Simulation summary

Crystal	Space group	Case	experiment	Functional	Remark	Calculated band gap [eV]
Bi<sub>6</sub>WO<sub>12</sub>	R-3	-	-	hybrid DFT (HSE06)	-	3.42
Ge3SnSe2Te2	P4mm	+1.6% uniaxial strain along [110], other dimensions held	-	hybrid DFT (HSE06)	-	0.60
Tl<sub>5</sub>AmS<sub>4</sub>	C2/m	-	-	hybrid DFT (HSE06)	-	0.89
KYCdSe<sub>3</sub>	Cmcm	-	-	HSE06+D3	-	3.00
Ca<sub>5</sub>Cu<sub>2</sub>Rh<sub>2</sub>O<sub>12</sub>	P1	-	-	r²SCAN+U	-	0.37
TlNbO<sub>4</sub>	P2/c	-	-	hybrid DFT (HSE06)	-	3.56
MgMnTeO<sub>6</sub>	P312	-	-	HSEsol	not the ground state	3.89
PdV<sub>2</sub>O<sub>6</sub>	P-1	using the CuV<sub>2</sub>O<sub>6</sub> cell parameters	-	optB86b-vdW	-	0.94
InGaBP<sub>3</sub>	P6<sub>3</sub>mc	biaxial ε<sub>∥</sub> = -1%, (0001) plane	-	sX-LDA	-	0.28
Pb<sub>7</sub>Sn<sub>8</sub>MoTe<sub>16</sub>	Fmm2	-	-	r²SCAN+rVV10	-	0.00
Ta<sub>3</sub>Nb<sub>2</sub>CN<sub>4</sub>	P3m1	-	-	hybrid DFT (HSE06)	-	0.00
palladium(II) fluorosulfate (PdS<sub>2</sub>O<sub>6</sub>F<sub>2</sub>)	P-3	-	-	hybrid DFT (HSE06)	-	3.49
CaIn(PO<sub>4</sub>)<sub>2</sub>	C2/m	-	-	hybrid DFT (HSE06)	-	0.00
CoAgInSb	Pmn2<sub>1</sub>	-	-	DFT (r2SCAN)	-	0.00
BaCu<sub>2</sub>As<sub>2</sub>	P4/nmm	+1.2% shear deformation between [001] and [100]	-	rMS-RPBEl	-	0.00
As<sub>2</sub>S<sub>1.875</sub>O<sub>1.125</sub>	P2<sub>1</sub>/c	random alloy	-	hybrid DFT (HSE06)	The cell didn't keep the structure that is given, since its atoms moved up to 1.7 Å from their sites and it was strained by 7%, so its values are those of a distorted form	3.14
Tl<sub>2</sub>AgAl<sub>3</sub>F<sub>12</sub>	R-3m	-	-	hybrid DFT (HSE06)	-	5.64
MnCoZn6	Fm-3m	-	-	PBEsol+DMFT	-	0.00
tribarium tungstate (Ba<sub>3</sub>WO<sub>6</sub>)	P-1	-	-	hybrid DFT (HSE06)	-	4.28
V6Ru5Pt	Cmmm	-	-	DFT (r2SCAN)	-	0.00
Zn2GeO4	R-3	-	band gap = 4.68 eV	hybrid DFT (HSE06)	-	4.07
Zn8PtSc15O32	C2/m	-	-	hybrid DFT (HSE06)	-	2.45
Zn<sub>2</sub>Ge<sub>3</sub>O<sub>8</sub>	C2/m	-	-	hybrid DFT (HSE06)	-	4.19
Sc<sub>4</sub>FeAl	C2/c	-	-	DFT (r2SCAN)	-	0.00